Computed values

With r2SCAN meta-GGA, we obtain for orthorhombic zirconium iridium silicide (ZrIr2Si2) (space group No. 57) a theoretical density of 11.69 g/cc, an E_compound − E_competing phases of 93 meV per atom, an atomization energy per atom of 6.78 eV per atom and a density of states at the Fermi level of 0.40 per eV per atom. With r2SCAN meta-GGA, we obtain for tetragonal BaMn2CmO6 (space group No. 123) a theoretical density of 8.39 g/cc, an E_compound − E_competing phases of 29 meV per atom, an atomization energy per atom of 5.65 eV per atom and a density of states at the Fermi level of 0.10 per eV per atom. With DFT (PBEsol), we obtain for tetragonal GaAl2PN4 (space group No. 121) a theoretical density of 3.974 g/cc, a ⟨d_NN⟩ of 1.812 Å, a unit cell dimension a of 4.761 Å, a unit-cell parameter c of 7.767 Å and an avg. NN distance at the P site (4 neighbors) of 1.655 Å. Calculations on cubic lithium scandium iridium germanide (LiScIrGe) (space group No. 216) with DFT (PBEsol) yield a theoretical density of 8.90 g/cc and a density of states at the Fermi level of 0.70 per eV per atom. Calculations on triclinic chromium oxide (Cr3O8) (space group No. 2) with r2SCAN meta-GGA yield a theoretical density of 3.14 g/cc and an atomization energy per atom of 4.80 eV per atom. Calculations on Heusler YPd2Sn with r2SCAN meta-GGA yield a theoretical density of 9.07 g/cc, an E_compound − E_competing phases of 27 meV per atom, an atomization energy per atom of 4.78 eV per atom and a density of states at the Fermi level of 0.46 per eV per atom. Calculations on tetragonal potassium silver tantalum sulfide (KAg2TaS4) (space group No. 121) with r²SCAN+rVV10 yield a theoretical density of 4.82 g/cc, an E_compound − E_competing phases of 28 meV per atom and an atomization energy per atom of 4.33 eV per atom. Calculations on tetragonal cesium neptunium oxide (CsNpO4) (space group No. 123) with r2SCAN meta-GGA yield a theoretical density of 6.31 g/cc, an E_compound − E_competing phases of -2 meV per atom and an atomization energy per atom of 5.35 eV per atom.